crystal & space group & system & theory & result \\
\hline
Ti2Ni3Ir3 & Pmmm & - & r2SCAN & states at Fermi level with spin-orbit coupling 0.55 per eV per atom; cohesive energy with spin-orbit coupling 5.89 eV/atom \\
In2SiF6 & Fmmm & electrons as charge carriers & HSE06 + spin-orbit coupling & highest power factor over relaxation time (300 K) 5.7 ×10¹⁰ W/(m K² s); highest power factor over relaxation time (600 K) 17 ×10¹⁰ W/(m K² s); highest power factor over relaxation time (900 K) 34 ×10¹⁰ W/(m K² s) \\
Al5As3Se3 & Pmm2 & - & evGW0 & calculated band gap 2.74 eV \\
Ni7LiCu4 & Pmm2 & - & SevenNet-0 (machine-learned potential) & energy of formation 0.00 eV per atom \\
Sc2NiCu6 & C2/m & - & r2SCAN & absorption of a small sphere in water (400 to 700 nm) 16 μm²/μm³; absorption of a small sphere in water (700 to 1350 nm) 5.6 μm²/μm³ \\
Ca3Al2As4 & C2/c & C on As's site, site 8f at 0.15 0.09 0.94 & HSE06 & transition level above valence band (0/-1) 0.01 eV; transition level below conduction band (0/-1) 1.72 eV \\
Ni3GaTe2 & - & substitutional tin on the gallium site (Sn_Ga) in a sheet, 25% Sn & HSE12s & work function 4.56 eV \\
AlGaN (Al content 31.25%)/AlGaN (Al content 62.5%) heterojunction, (10−10) orientation, at the in-plane lattice constant of Al0.625Ga0.375N & - & - & HSE06 + spin-orbit coupling & electron barrier from the first layer into the second 0.356 eV; calculated first layer's gap 4.012 eV; calculated second layer's gap 4.620 eV \\
Cr2(PO4)Br & P21/c & - & r2SCAN+U & electrons per atom (filled shells, Cr 3d) 4.4; band centre from the valence band top (filled shells, Cr 3d) -1.71 eV; electrons per atom (filled shells, P 3p) 1.0; band centre from the valence band top (filled shells, P 3p) -7.71 eV; electrons per atom (filled shells, O 2p) 5.1; band centre from the valence band top (filled shells, O 2p) -5.51 eV \\
SiB6 & R-3m & - & r2SCAN & log moment slope with log volume -0.21; hydrostatic bulk modulus 180 GPa \\
V2AuGa & P4/mmm & - & r2SCAN + spin-orbit coupling & orbital moments (spins along c, V) -0.020 μB; orbital moments (spins along a, V) -0.026 μB \\
K2PtAs2 & Cmcm & - & r2SCAN+rVV10 & shear modulus 13.8 GPa; Young's modulus 35.2 GPa; Poisson ratio 0.28; density 5.15 g/cm³; hydrostatic bulk modulus 26.0 GPa; universal anisotropy index 0.80 \\